DFT results

## HfNb₂WC₃ (space group R3m)
PET-OMat-S (machine-learned potential) results
unit cell volume (hexagonal axes, Z = 3): 265.7 Å³
volume per atom: 12.65 Å³

## GaSc₃N₄ (space group P-6m2)
PET-MAD-S 1.6+D3(BJ) (machine-learned potential) results
unit cell volume: 101.1 Å³
number of formula units Z: 1
volume per atom: 12.64 Å³

## CoNi₂Al₃ (space group P-3m1)
PBEsol results
unit cell volume (6 atoms): 69.95 Å³

## PtPdAg₄ (space group Pmmm)
HSE06 results
unit cell volume: 99.85 Å³
number of atoms in the cell: 6

## In2CrF4 (space group I4/mmm)
r2SCAN+rVV10 results
unit cell volume (Z = 2): 236.6 Å³

## MgCdZrGeO₆ (space group R3)
r2SCAN results
unit cell volume (hexagonal axes): 335.5 Å³
number of atoms in the cell: 30
volume per atom: 11.18 Å³

## sulfuric anhydride (space group Ama2)
HSE06+D3 results
unit cell volume: 212.9 Å³
number of atoms in the cell: 16
volume per atom: 13.31 Å³

## Fe₃WCo₂Ni₂ (space group Cmm2)
MACE-MPA-0 (machine-learned potential) results
unit cell volume: 187.3 Å³
number of formula units Z: 2
volume per atom: 11.70 Å³